According to r2SCAN+rVV10, SiCH2Cl2 (Cc, No. 9) has a unit cell volume of 385.4 Å³ and a number of atoms in the cell of 24. According to rMS-RPBEl, CaMg2Zn3 (P4/mmm, No. 123) has a unit cell volume of 120.4 Å³ and a number of atoms in the cell of 6. At the HSE06+D3 level, Hg3SiO2F6 (P-3m1, No. 164) shows a unit cell volume (Z = 1) of 187.4 Å³. According to PET-OMat-S (machine-learned potential), LiBaAlSb2 (I-4m2) has a unit cell volume of 285.1 Å³ and a number of atoms in the cell of 10. At the DFT (r2SCAN) level, Nb3Ru2 (P4/mmm, No. 123) shows a unit cell volume of 162.2 Å³ and a number of formula units Z of 2. According to DFT (PBEsol), CeSF (P4/nmm) has a unit cell volume (Z = 2) of 103.9 Å³. According to MS-PBEl, Lu2RhNi (P4/mmm, No. 123) has a unit cell volume of 72.85 Å³ and a number of formula units Z of 1. According to DFT (LDA), MgSnN2 (R3m, No. 160) has a unit cell volume (hexagonal axes, Z = 3) of 168.4 Å³. At the r2SCAN+U level, TaWO5 (P21/m, No. 11) shows a unit cell volume of 192.1 Å³ and a number of formula units Z of 2. According to DFT (PBEsol), Ru6CoNi3 (P4mm, No. 99) has a unit cell volume (Z = 1) of 122.0 Å³. According to r2SCAN+D3(BJ), C4H10 (P21/c) (remark: doubtful: two programs disagree under rVV10) has a unit cell volume of 210.1 Å³ and a number of atoms in the cell of 28. At the r2SCAN+rVV10 level, NaTlTcCl6 (P-31c, No. 163) shows a unit cell volume of 509.6 Å³, a number of atoms in the cell of 18 and a volume per atom of 28.31 Å³. According to r2SCAN+rVV10, Ag2MgCl5 (C2/m, No. 12) has a unit cell volume (16 atoms) of 371.2 Å³. At the hybrid DFT (HSE06) level, Pt2CuAl (Pmmm, No. 47) shows a unit cell volume of 55.07 Å³ and a number of atoms in the cell of 4. According to DFT (PBEsol), Ca2CuAgCoO2S2 (I-4m2, No. 119) has a unit cell volume (18 atoms) of 259.7 Å³. According to PET-OMat-S (machine-learned potential), LuPtIn2 (P4/mmm) has a unit cell volume (4 atoms) of 85.21 Å³. At the SevenNet-0+D3(BJ) (machine-learned potential) level, In2Ga2Se3Te (P3m1) shows a unit cell volume of 453.6 Å³, a number of formula units Z of 2 and a volume per atom of 28.35 Å³. According to DFT (PBE), ZnWO3 (R-3c, No. 167) has a unit cell volume (hexagonal axes) of 326.0 Å³ and a number of atoms in the cell of 30. According to r2SCANh, Ba4Ti11O26 (P1, No. 1) has a unit cell volume of 530.1 Å³, a number of atoms in the cell of 41 and a volume per atom of 12.93 Å³. According to MACE-MPA-0 (machine-learned potential), AlInGa2O6 (P-3m1, No. 164) has a unit cell volume (10 atoms) of 110.2 Å³. At the DFT (r2SCAN) level, Sc6N5H (C2/m) shows a unit cell volume of 275.3 Å³ and a number of atoms in the cell of 24. According to HSE12, Ir2Ga2Sn (P-3m1) has a unit cell volume (Z = 1) of 85.14 Å³. At the PET-OMat-S+D3(BJ) (machine-learned potential) level, PbSi3Ge4 (Amm2, No. 38) shows a unit cell volume (16 atoms) of 377.9 Å³. According to DFT (r2SCAN), Y2Fe2Ga (P2/m, No. 10) has a unit cell volume of 96.22 Å³, a number of atoms in the cell of 5 and a volume per atom of 19.24 Å³. At the DFT (r2SCAN) level, Sr2LaPtO6 (P21/c) shows a unit cell volume (Z = 2) of 296.0 Å³ and a volume per atom of 14.80 Å³. At the DFT (PBEsol) level, InSbAl2N4 (Pm, No. 6) shows a unit cell volume of 107.9 Å³ and a number of atoms in the cell of 8. According to DFT (r2SCAN), LaCrAl4 (Pmma, No. 51) has a unit cell volume (12 atoms) of 233.3 Å³. At the hybrid DFT (HSE06) level, Al5P2AsSb2 (R3m) shows a unit cell volume (hexagonal axes) of 728.8 Å³, a number of formula units Z of 3 and a volume per atom of 24.29 Å³. At the hybrid DFT (HSE06) level, Hf4Al (I4/m, No. 87) shows a unit cell volume (10 atoms) of 212.8 Å³. At the hybrid DFT (HSE06) level, Rb2KInI2Br2 (P2/m, No. 10) shows a unit cell volume of 354.6 Å³ and a number of atoms in the cell of 8. According to DFT (PBEsol), Ga2GeSiO7 (Cm, No. 8) has a unit cell volume (22 atoms) of 238.6 Å³. At the bond-order (force field) level, ZnTe (F-43m, No. 216) shows a unit cell volume (Z = 4) of 219.1 Å³ and a volume per atom of 27.39 Å³.